Li2MgPb (Fm-3m, No. 225) was studied in PET-OMAD-S (machine-learned potential), where its lowest zone-center optical phonon frequency (negative if imaginary) equals 116.7 cm-1, its average linear thermal expansion coefficient at 300 K equals 45.01 10⁻⁶/K, its Grüneisen parameter at 300 K equals 1.983, its C_p at 300 K equals 98.28 J/(mol K) and its standard entropy at 298.15 K equals 138.40 J/(mol K).